DFT results

| compound | symmetry | functional | result |
|---|---|---|---|
| PrRuGe | P4/nmm | PBEsol+DMFT | electronic heat capacity coefficient 5.334 mJ/(mol K²) |
| LaMg4Sn2 | P4_2/mnm | r²SCAN | convex hull distance ΔE_hull 19 meV atom⁻¹; E_coh per atom 2.88 eV per atom; density of states at the Fermi level 0.31 per eV per atom; γ_band 5.11 mJ/(mol K²); density 4.43 g/cc; ΔEf with SOC -0.415 eV per atom |
| Y3NiZn2Al3 | P-62m | r²SCAN | convex hull distance ΔE_hull 0.0 meV atom⁻¹; E_coh per atom 3.99 eV per atom; density of states at the Fermi level 0.54 per eV per atom; γ_band 11.43 mJ/(mol K²); density 5.08 g/cc |
| AgGa6Al | P-1 | r²SCAN | convex hull distance ΔE_hull 110 meV atom⁻¹; E_coh per atom 2.84 eV per atom; density of states at the Fermi level 0.32 per eV per atom; γ_band 6.00 mJ/(mol K²); density 6.16 g/cc |
| Sr2PdAlO6 | R-3m | r²SCAN | convex hull distance ΔE_hull 73 meV atom⁻¹; E_coh per atom 5.06 eV per atom; density of states at the Fermi level 0.21 per eV per atom; γ_band 4.9 mJ/(mol K²); density 5.54 g/cc |
| La2Au3Ga4Al | P-4m2 | r²SCAN | convex hull distance ΔE_hull 20 meV atom⁻¹; E_coh per atom 4.06 eV per atom; density of states at the Fermi level 0.36 per eV per atom; γ_band 8.5 mJ/(mol K²); density 9.46 g/cc; ΔEf with SOC -0.772 eV per atom |
| BaNb8O14 | Pbam | r²SCAN | heat capacity Cv at 50 K 48 J/(mol K); heat capacity Cv at 100 K 161 J/(mol K); heat capacity Cv at 200 K 352 J/(mol K); heat capacity Cv at 298 K 446 J/(mol K); heat capacity Cv at 600 K 536 J/(mol K); heat capacity Cv at 1000 K 559 J/(mol K) |
| Cd2PbAs2 | P-3m1 | r2SCAN+rVV10 | convex hull distance ΔE_hull 0.0 meV atom⁻¹; E_coh per atom 2.54 eV per atom; density of states at the Fermi level 0.009 per eV per atom; γ_band 0.10 mJ/(mol K²); density 7.74 g/cc; ΔEf with SOC -0.131 eV per atom |